Computed values

r2SCAN+rVV10 shifted to the HSE06 gap run on Ag2RbSbS4 (P3_221) finished: calculated absorption onset energy minus bandgap = 0.17 eV, direct absorption onset at α = 10 μm⁻¹ = 2.68 eV, direct absorption coefficient at 589 nm = 2.2 per μm, ideal solar conversion efficiency of a 0.5 micron thick PV cell without phonon-assisted absorption = 21.4 %
DFT-r2SCAN run on Si2Ge3C (Imm2) finished: frequency of the lowest Γ-point optical mode (negative values denote imaginary frequencies) = 106.1 cm-1
DFT-r2SCAN run on Ga5AgSe8 (C2), evaluated at temperature T = 600 K finished: frequency at 50% cumulative lattice thermal conductivity = 27 cm-1, frequency at 90% cumulative lattice thermal conductivity = 72 cm-1
DFT-HSE06 run on Au4MnZr (C2/m) finished: frequency of the lowest Γ-point optical mode (negative values denote imaginary frequencies) = 67.41 cm-1
DFT-r2SCAN run on Sn3Zr (Cmcm) finished: Sn–Sn nearest-neighbor distance = 2.89 Å, NN Zr–Sn separation = 3.06 Å
r2SCAN+U run on MoAlCa2O6 (P2_1/c) finished: Pugh's ductility index (B/G) = 1.90, longitudinal sound velocity v_L = 8.39 km s⁻¹, transverse sound velocity = 4.67 km s⁻¹, average sound velocity = 5.20 km s⁻¹, T_D = 698 K, minimum lattice thermal conductivity κ_min = 2.0 W/m·K
r2SCAN+rVV10 run on Sc5S6 (P-31c) finished: crystallographic density D_x = 3.24 g/cc, energy of cohesion = 5.78 eV per atom, density of states at the Fermi level = 0.333 per eV per atom
DFT-PBEsol run on SnLi3 (Fm-3m) finished: c44 = 38.37 GPa, VRH Poisson's ratio = 0.220, longitudinal sound speed in the polycrystalline material = 4.183 km s⁻¹, speed of sound (shear waves, polycrystal) = 2.508 km s⁻¹, elastic-constant Debye temperature T_D = 320.0 K
DFT-r2SCAN run on copper tungstate (P-1), evaluated at temperature T = 600 K finished: heat-carrier mean free path (median) = 17 nm, thermal-conductivity-weighted median phonon group velocity = 2.5 km s⁻¹, median relaxation time of heat-carrying phonons = 6.2 ps
DFT-r2SCAN run on cubic antiperovskite Mg3PN finished: incompressibility = 100 GPa
r2SCAN+rVV10 run on Bi3AgLa5 (P6_3/mcm) finished: number of electrons in occupied 5d states per La atom = 2.2, E_F-referenced center of mass of the occupied La 5d partial DOS = -1.75 eV, number of electrons in occupied 4f states per La atom = 0.1, E_F-referenced center of mass of the occupied La 4f partial DOS = -1.60 eV, number of electrons in occupied 4d states per Ag atom = 9.7, E_F-referenced center of mass of the occupied Ag 4d partial DOS = -5.37 eV
DFT-r2SCAN run on Os3Sc2Pa (P-3m1) finished: electronic density of states at the Fermi level N(E_F) = 0.29 per eV per atom
DFT-r2SCAN run on Pt2PdMgO6 (Cmmm) finished: average Mg vibrational frequency ω_av = 240 cm-1, average Pd vibrational frequency ω_av = 222 cm-1, average Pt vibrational frequency ω_av = 203 cm-1, average O vibrational frequency ω_av = 528 cm-1
DFT-r2SCAN run on ordered Hf0.5Zr1.5Ge (Fmm2) finished: interband contribution to ε_2 at 0.5 eV = 35, interband contribution to ε_2 at 0.75 eV = 31, interband contribution to ε_2 at 1 eV = 27, interband contribution to ε_2 at 1.25 eV = 24, interband contribution to ε_2 at 1.5 eV = 21, interband contribution to ε_2 at 2 eV = 17
DFT-r2SCAN run on Al3Y2Si2 (C2/m) finished: percent expansion of the a axis for 1% volume expansion = 0.34, percentage b-axis strain at 1% volumetric strain = 0.29, Δc/c_0 in percent at a ΔV/V_0 of 1% = 0.38
r2SCAN+rVV10 run on Mg2P2Se6 (C2/m), evaluated at temperature T = 300 K finished: κ_ph ∥ a = 7.5 W/m·K, lattice contribution to the b-axis thermal conductivity = 6.8 W/m·K, κ_L along c = 2.0 W/m·K